We ran DFT (r2SCAN) on tetragonal SrAg$_2$Al$_2$ [No. 129] and found that its V$_{zz}$(Sr) is 1.49 ×10²¹ V/m², its EFG asymmetry parameter η at the Sr site is 0.00, its Sr quadrupolar coupling magnitude is 11.0 MHz and its highest NQR transition frequency for Sr is 1.83 MHz.